DFT results

Ag4MnSe4 (I-42m)
functional: r2SCAN
mean Ag Bader volume: 20.5 Å^3
mean Mn Bader volume: 12.0 Å^3
mean Se Bader volume: 27.1 Å^3